PET-OMat-S (machine-learned potential) run on AuB2 (P6/mmm) finished: conventional cell volume (3 atoms) = 32.59 Å³, volume per atom = 10.86 Å³
r²SCAN run on Li2Fe3N3 (Cmcm) finished: conventional cell volume = 317.1 Å³, number of formula units Z = 4
PBE run on Ca2Pb3Sn2Sb (P-4m2) finished: conventional cell volume = 233.6 Å³, number of atoms in the cell = 8
r2SCAN+rVV10 run on AlSn2Se5F (C2/m) finished: conventional cell volume (Z = 8) = 1705 Å³, volume per atom = 23.68 Å³
r²SCAN run on Nb3AsN (Pm-3m) finished: conventional cell volume = 74.70 Å³, number of formula units Z = 1
PBEsol run on MnCoB2 (P21/m) finished: conventional cell volume (8 atoms) = 62.44 Å³
r²SCAN run on AuZn4 (I4/m) finished: conventional cell volume = 146.4 Å³, number of formula units Z = 2, volume per atom = 14.64 Å³
r2SCAN+rVV10 run on copper germanium telluride (Imm2) finished: conventional cell volume (Z = 2) = 316.4 Å³
r2SCAN+rVV10 run on Ni2Se3 (R-3m) finished: conventional cell volume (hexagonal axes) = 522.5 Å³, number of formula units Z = 6
rSCAN run on Hf2CuIn (P4/mmm) finished: conventional cell volume (Z = 1) = 75.32 Å³
PET-OMAD-S (machine-learned potential) run on LiCu2Ge (Fm-3m) finished: conventional cell volume (16 atoms) = 195.5 Å³
Stillinger-Weber (force field) run on HgCdS2 (Cm) finished: conventional cell volume = 399.7 Å³, number of formula units Z = 4
PET-MAD-S 1.6 (machine-learned potential) run on ZrTiSn (P4/nmm) finished: conventional cell volume = 127.4 Å³, number of formula units Z = 2, volume per atom = 21.24 Å³
r2SCAN+rVV10 run on NiIrGa2 (Fm-3m) finished: conventional cell volume = 207.8 Å³, number of atoms in the cell = 16
PBEsol run on BaO4 (C2/c) finished: conventional cell volume (20 atoms) = 277.2 Å³
PBEsol run on RbLiZnTe2 (I-4m2) (remark: doubtful: it relaxed to a cell whose proportions differ from the given one's by over 8%) finished: conventional cell volume = 286.5 Å³, number of formula units Z = 2, volume per atom = 28.65 Å³
PBE+D3(BJ) run on copper dichloride (P21/c) finished: conventional cell volume = 115.0 Å³, number of formula units Z = 2
SevenNet-l3i5 (machine-learned potential) run on TaIrNiZn (I-4m2) finished: conventional cell volume (Z = 2) = 114.3 Å³
PET-OMAD-S (machine-learned potential) run on InAl2P3 (Cc) finished: conventional cell volume = 526.4 Å³, number of formula units Z = 4
PET-OMat-S (machine-learned potential) run on Ni3Sn (P63/mmc) finished: conventional cell volume (Z = 2) = 103.2 Å³, volume per atom = 12.90 Å³
r²SCAN run on BaAl2O3(TeO3) (P-1) finished: conventional cell volume (80 atoms) = 1180 Å³, volume per atom = 14.75 Å³
HSE06 run on Sr2PtO3 (Immm) finished: conventional cell volume = 182.4 Å³, number of atoms in the cell = 12, volume per atom = 15.20 Å³
PBE run on RuCoAl2 (P4/mmm) finished: conventional cell volume = 50.82 Å³, number of atoms in the cell = 4
PET-MAD-S 1.6 (machine-learned potential) run on CdGa4P4S (R3m) finished: conventional cell volume (hexagonal axes) = 632.4 Å³, number of atoms in the cell = 30
r²SCAN run on Sr2Ca2Zn3 (R-3m) finished: conventional cell volume (hexagonal axes, 21 atoms) = 642.8 Å³, volume per atom = 30.61 Å³
r²SCAN run on V4IrPtB4 (Pmmm) finished: conventional cell volume (10 atoms) = 102.1 Å³
r²SCAN run on YCdPb (P-62m) finished: conventional cell volume = 239.6 Å³, number of atoms in the cell = 9, volume per atom = 26.62 Å³
EAM (force field) run on FePd3Au (Cmcm) finished: conventional cell volume = 290.9 Å³, number of formula units Z = 4, volume per atom = 14.55 Å³
HSEsol run on CaFe2Si2 (Fmmm) (remark: doubtful) finished: conventional cell volume = 318.1 Å³, number of atoms in the cell = 20
r²SCAN run on ScAlCO (R-3m) finished: conventional cell volume (hexagonal axes) = 278.4 Å³, number of atoms in the cell = 24, volume per atom = 11.60 Å³
SevenNet-l3i5 (machine-learned potential) run on B19 MoRh (Pmma) finished: conventional cell volume (Z = 2) = 59.49 Å³
EAM (force field) run on Co3Ni5 (Pmm2) finished: conventional cell volume = 88.22 Å³, number of formula units Z = 1, volume per atom = 11.03 Å³